| Compound | Space group | Case | Theory | Cubic forces at classical thermal displacements percent of harmonic | Four phonon percent of heat carrying phonons scattering | Tunnelling percent of conductivity |
|---|---|---|---|---|---|---|
| Ga1 Mn1 O6 Te1 | C2/c | at 600 K | r2SCAN+U | 18 | 7 | 15 |
| Au1 Mn1 O3 | P21/m | at 300 K | r2SCAN+U | 14 | 5 | 1 |